{"formula": "Ta2PtAl3", "sg": "R-3m", "xc": "PET-MAD-S 1.6 (machine-learned potential)", "lowest ω_opt(Γ) (< 0 if imaginary) [1/cm]": 80.17}
{"formula": "Ti2TcO6", "sg": "P42/mnm", "case": "(100) surface, on: cation", "xc": "r²SCAN+U", "adsorption energy for CO bound to a cationic metal or metalloid centre [eV]": -1.06, "adsorption energy for H2O bound to a cationic metal or metalloid centre [eV]": -1.67, "relative energy of adsorption ΔE_ad(CO) − ΔE_ad(H2O) at a surface metal or metalloid ion [eV]": 0.61}
{"formula": "Li5TlO4", "sg": "P42/nmc", "case": "interstitial Li, in the growth that favours it most", "xc": "r²SCAN with HSE06 band edges", "remark": "further charges may be stable", "formation energy in the +1 charge state with the Fermi level at the valence band maximum [eV]": -1.72}
{"formula": "SrPt2InSi", "sg": "P4/nmm", "xc": "r²SCAN", "real permittivity ε′ at 633 nm": -8.9, "imaginary part of the dielectric function at 633 nm": 12}
{"formula": "L12 NbRh3", "case": "temperature: 600 K", "xc": "r²SCAN", "wavenumber below which vibrational modes carry 50% of the heat current [1/cm]": 135, "wavenumber below which vibrational modes carry 90% of the heat current [1/cm]": 180}
{"formula": "InCdF3", "sg": "Pm-3m", "xc": "DD-r²SCANH", "calculated VBM–CBM gap [eV]": 5.24}
{"formula": "Ca2Bi4Ti5O18", "sg": "Aea2", "xc": "r²SCAN", "calculated E_g^dir [eV]": 2.91, "calculated band-gap energy (incl. SOC) [eV]": 2.75}
{"formula": "Mn2PuO6", "sg": "Pnnm", "xc": "HSE", "calculated E_g^dir [eV]": 1.27}